DFT results

## La$_{3}$BeScS$_{7}$ in P6$_{3}$, no. 173
r2SCAN results
G-modulus: 32.4 GPa
Young modulus: 81.8 GPa
Poisson coefficient: 0.26
D$_{calc}$: 4.16 g/cc
B: 56.8 GPa
universal anisotropic index: 0.07

## ordered VW$_{1.5}$Mo$_{1.5}$ in Immm, no. 71
r2SCAN results
G-modulus: 116 GPa
Young modulus: 305 GPa
Poisson coefficient: 0.31
D$_{calc}$: 12.9 g/cc
B: 271 GPa
universal anisotropic index: 0.24

## Ti$_{3}$Te$_{4}$ in C2/m, no. 12
r2SCAN results
G-modulus: 34 GPa
Young modulus: 84 GPa

## VMoO2 in Pc
r2SCAN+U results
G-modulus: 66.4 GPa
Young modulus: 174 GPa
Poisson coefficient: 0.31
D$_{calc}$: 5.89 g/cc
B: 144 GPa
universal anisotropic index: 1.1

## ScAgGe in P-62m
r2SCAN results
G-modulus: 60.1 GPa
Young modulus: 151 GPa
Poisson coefficient: 0.25
D$_{calc}$: 6.79 g/cc
B: 103 GPa
universal anisotropic index: 0.06

## Zr$_{2}$Co$_{3}$CuAl$_{2}$ in P3m1, no. 156
r2SCAN results
G-modulus: 70.5 GPa
Young modulus: 180 GPa
Poisson coefficient: 0.28
D$_{calc}$: 6.64 g/cc
B: 134 GPa
universal anisotropic index: 0.05

## Ti$_{2}$O(PO$_{4}$)$_{2}$·2H$_{2}$O in P$\bar{1}$, no. 2
r2SCAN+rVV10 results
G-modulus: 29 GPa
Young modulus: 70 GPa

## BaCaZnP2 in Cmc21
r2SCAN+rVV10 results
G-modulus: 34.6 GPa
Young modulus: 85.6 GPa
Poisson coefficient: 0.24
D$_{calc}$: 4.13 g/cc
B: 52.6 GPa
universal anisotropic index: 0.45

## Ta$_{4}$FePt in P4/mcc, no. 124
r2SCAN results
G-modulus: 78.0 GPa
Young modulus: 210 GPa
Poisson coefficient: 0.35
D$_{calc}$: 16.2 g/cc
B: 228 GPa
universal anisotropic index: 0.46

## LaHf$_{2}$Co$_{2}$ in I4/mmm, no. 139
r2SCAN results
G-modulus: 30.4 GPa
Young modulus: 83.5 GPa
Poisson coefficient: 0.37
D$_{calc}$: 10.3 g/cc
B: 109 GPa
universal anisotropic index: 1.0

## Pd7Ag in Fm-3m
r2SCAN results
G-modulus: 54.2 GPa
Young modulus: 147 GPa
Poisson coefficient: 0.36
D$_{calc}$: 11.6 g/cc
B: 170 GPa
universal anisotropic index: 1.3

## Lu5GaS9 in P-1
r2SCAN results
G-modulus: 33.7 GPa
Young modulus: 83.7 GPa
Poisson coefficient: 0.24
D$_{calc}$: 5.71 g/cc
B: 54.2 GPa
universal anisotropic index: 0.19

## C$_{2}$H$_{9}$BKN in P2$_{1}$/c, no. 14
r2SCAN+rVV10 results
G-modulus: 5.4 GPa
Young modulus: 13.9 GPa
Poisson coefficient: 0.30
D$_{calc}$: 1.21 g/cc
B: 11.3 GPa
universal anisotropic index: 1.1

## Pd$_{3}$V$_{2}$S$_{8}$ in P$\bar{3}$m1, no. 164
r2SCAN+rVV10 results
G-modulus: 10.0 GPa
Young modulus: 25.9 GPa
Poisson coefficient: 0.29
D$_{calc}$: 3.91 g/cc
B: 20.5 GPa
universal anisotropic index: 0.40

## Ti31N38 in P-4m2
r2SCAN results
G-modulus: 53 GPa
Young modulus: 135 GPa

## LaAs$_{3}$ in C2/m, no. 12
r2SCAN results
G-modulus: 34.1 GPa
Young modulus: 87.7 GPa
Poisson coefficient: 0.29
D$_{calc}$: 6.36 g/cc
B: 67.6 GPa
universal anisotropic index: 0.42